Calculated properties

| Compound | Space group | Theory | Result |
|---|---|---|---|
| Al2As2Cs2O7 | Imm2 | r2SCAN | mh* (∥ b) 2.2 m₀; a-axis hole mass mh,a 5.9 m₀ |
| BaNdNpO6 | P-31c | r2SCAN | basal-plane hole effective mass 9.7 m₀; hole mass parallel to the c-axis 2.3 m₀ |